First-principles data

According to r²SCAN, Ba₅Ag₆ in Cmmm has a conventional cell volume of 766.9 Å³ and a number of formula units Z of 2.
At the r²SCAN level, Zr₃PtN in Cmcm shows a unit cell volume (Z = 4) of 342.6 Å³.
At the r²SCAN level, LiSc₂MgZn₂Ga₄Al₁₄ in P4mm shows a volume of the conventional unit cell (Z = 1) of 394.1 Å³.
According to PBEsol, Nb₂O₅ in P2/m has a cell volume (Z = 1) of 96.17 Å³.
According to r²SCAN, BaSr₉Ca₂ in P4/mmm has a cell volume of 667.1 Å³, a number of atoms in the cell of 12 and a volume per atom of 55.59 Å³.
At the PBE level, Pb₄SnSeTe₂S₂ in Imm2 shows a unit cell volume (Z = 2) of 614.7 Å³ and a volume per atom of 30.74 Å³.
At the r²SCAN level, Ba₃SrAl₈ in R3m shows a unit cell volume (hexagonal axes) of 904.3 Å³ and a number of formula units Z of 3.
According to PBEsol, B₄PAsSb₂ in R3m has a cell volume (hexagonal axes, Z = 3) of 363.4 Å³ and a volume per atom of 15.14 Å³.
According to r²SCAN, Cs₇LiGe₈ in Pa-3 has a unit cell volume of 2505 Å³ and a number of formula units Z of 4.
At the MACE-MPA-0 (machine-learned potential) level, Ta₃Ag₂ in I4/mmm shows a unit cell volume (Z = 2) of 179.2 Å³ and a volume per atom of 17.92 Å³.
According to PBE, U₃As₄ in R-3m has a unit cell volume (hexagonal axes) of 552.9 Å³ and a number of atoms in the cell of 21.
At the r²SCAN+rVV10 level, La₂TiWS₆ in P2₁/m shows a unit-cell volume of 792.8 Å³ and a number of atoms in the cell of 40.
At the PET-OMat-S (machine-learned potential) level, CdZn3O4 in P-4m2 shows a volume of the unit cell (8 atoms) of 107.4 Å³.
According to r²SCAN+D3(BJ), CaAgTeI in C2/m has a unit cell volume of 515.2 Å³ and a number of atoms in the cell of 16.
According to r²SCAN+rVV10, C20H10F2N2O2 in P21/c has a unit cell volume of 667.4 Å³, a number of atoms in the cell of 72 and a volume per atom of 9.270 Å³.
According to optB86b-vdW, TiTa₃V₂N₆ in R32 has a volume of the conventional unit cell (hexagonal axes) of 352.6 Å³ and a number of formula units Z of 3.
At the r²SCAN+rVV10 level, PbF2 in Fm-3m shows a unit cell volume of 204.6 Å³ and a number of atoms in the cell of 12.
According to PET-MAD-S 1.6 (machine-learned potential), Y4Ag3Hg in P4/mmm has a unit cell volume (8 atoms) of 195.1 Å³ and a volume per atom of 24.38 Å³.
At the r²SCAN level, TiNb in P4/nmm shows a cell volume V of 70.29 Å³ and a number of formula units Z of 2.
According to r²SCAN, PtThO in I4₁/amd has a unit cell volume of 448.6 Å³, a number of atoms in the cell of 24 and a volume per atom of 18.69 Å³.
According to r²SCAN, Mg₃Ru₂In₅ in P2₁ has a unit-cell volume (20 atoms) of 392.0 Å³.
At the r²SCAN+rVV10 level, ZnBr3Cl in Pmma shows a conventional cell volume of 292.3 Å³ and a number of formula units Z of 2.
At the LDA level, TlNa4Cl5 in Immm shows a unit cell volume of 452.9 Å³ and a number of formula units Z of 2.
At the PBE level, LuSi in Pnma shows a unit-cell volume of 160.2 Å³, a number of atoms in the cell of 8 and a volume per atom of 20.02 Å³.